MnV2O5 [Cmcm], T = 300 K; r²SCAN+U; third-order force as a percentage of the second-order force for classical thermal displacements: 16; percentage contribution of four-phonon processes to the scattering of heat-carrying phonons: 6; coherences' conductivity κ_C as a percentage of total lattice thermal conductivity: 5
Cu2FeAlO4 [P-3m1], at 600 K; r²SCAN+U; third-order force as a percentage of the second-order force for classical thermal displacements: 22; percentage contribution of four-phonon processes to the scattering of heat-carrying phonons: 19; coherences' conductivity κ_C as a percentage of total lattice thermal conductivity: 4
Sr3Mn2O7 [I4/mmm], T = 600 K; r²SCAN+U; third-order force as a percentage of the second-order force for classical thermal displacements: 19; percentage contribution of four-phonon processes to the scattering of heat-carrying phonons: 12; coherences' conductivity κ_C as a percentage of total lattice thermal conductivity: 14
O3-NaRhO2 [R-3m], T = 600 K; DFT (r2SCAN); third-order force as a percentage of the second-order force for classical thermal displacements: 22; percentage contribution of four-phonon processes to the scattering of heat-carrying phonons: 22; coherences' conductivity κ_C as a percentage of total lattice thermal conductivity: 2
AgCuPS4 [I-4], at 300 K; DFT (r2SCAN); third-order force as a percentage of the second-order force for classical thermal displacements: 21; percentage contribution of four-phonon processes to the scattering of heat-carrying phonons: 23; coherences' conductivity κ_C as a percentage of total lattice thermal conductivity: 8
LaV3O9 [P21/m], T = 300 K; DFT (r2SCAN); third-order force as a percentage of the second-order force for classical thermal displacements: 14; percentage contribution of four-phonon processes to the scattering of heat-carrying phonons: 14; coherences' conductivity κ_C as a percentage of total lattice thermal conductivity: 20
K2NaBP2 [C2/m], T = 300 K; r²SCAN+rVV10; third-order force as a percentage of the second-order force for classical thermal displacements: 22
KHoP4O12 [C2/c], T = 600 K; DFT (r2SCAN); third-order force as a percentage of the second-order force for classical thermal displacements: 18; percentage contribution of four-phonon processes to the scattering of heat-carrying phonons: 28; coherences' conductivity κ_C as a percentage of total lattice thermal conductivity: 57
FeAs2O6 [C2/m], T = 300 K; r²SCAN+U; third-order force as a percentage of the second-order force for classical thermal displacements: 11; percentage contribution of four-phonon processes to the scattering of heat-carrying phonons: 4; coherences' conductivity κ_C as a percentage of total lattice thermal conductivity: 1
SrZnNiF6 [P-31c], at 300 K; r²SCAN+U; third-order force as a percentage of the second-order force for classical thermal displacements: 23; percentage contribution of four-phonon processes to the scattering of heat-carrying phonons: 9; coherences' conductivity κ_C as a percentage of total lattice thermal conductivity: 13
MgZnV4O10 [Amm2], T = 300 K; r²SCAN+U; third-order force as a percentage of the second-order force for classical thermal displacements: 15; percentage contribution of four-phonon processes to the scattering of heat-carrying phonons: 25; coherences' conductivity κ_C as a percentage of total lattice thermal conductivity: 12
IrSe2F [C2/m], T = 600 K; DFT (r2SCAN); third-order force as a percentage of the second-order force for classical thermal displacements: 21; percentage contribution of four-phonon processes to the scattering of heat-carrying phonons: 8; coherences' conductivity κ_C as a percentage of total lattice thermal conductivity: 1
Bi3(TeO6)(BO3) [P63], T = 600 K; DFT (r2SCAN); third-order force as a percentage of the second-order force for classical thermal displacements: 19; percentage contribution of four-phonon processes to the scattering of heat-carrying phonons: 14; coherences' conductivity κ_C as a percentage of total lattice thermal conductivity: 40
La2(CN2)NCl [Cmmm], T = 300 K; DFT (r2SCAN); third-order force as a percentage of the second-order force for classical thermal displacements: 15; percentage contribution of four-phonon processes to the scattering of heat-carrying phonons: 15; coherences' conductivity κ_C as a percentage of total lattice thermal conductivity: 5
YMgScSe4 [Imma], T = 300 K; r²SCAN+rVV10; third-order force as a percentage of the second-order force for classical thermal displacements: 20; percentage contribution of four-phonon processes to the scattering of heat-carrying phonons: 9; coherences' conductivity κ_C as a percentage of total lattice thermal conductivity: 3
Na3La9O3(BO3)8 [P-62m], T = 600 K; DFT (r2SCAN); third-order force as a percentage of the second-order force for classical thermal displacements: 19; percentage contribution of four-phonon processes to the scattering of heat-carrying phonons: 11; coherences' conductivity κ_C as a percentage of total lattice thermal conductivity: 46